First-principles data

Q: What does DFT-PBE give for Ta$_4$NbN$_5$ (No. 38)?
A: The volume of the unit cell (20 atoms) is 218.8 Å³.

Task: estimate the DFT-PBEsol result for Ti (titanium) (No. 225).
Answer: volume of the unit cell (4 atoms) 66.76 Å³

Task: estimate the DFT (r2SCAN) result for ReMoWSe$_9$ (No. 156).
Answer: volume of the unit cell (12 atoms) 371.5 Å³ and volume per atom 30.96 Å³

Q: What does PET-MAD-S 1.6 (machine-learned potential) give for In$_4$Sb$_3$As (No. 215)?
A: The volume of the unit cell is 265.9 Å³ and the number of atoms in the cell is 8.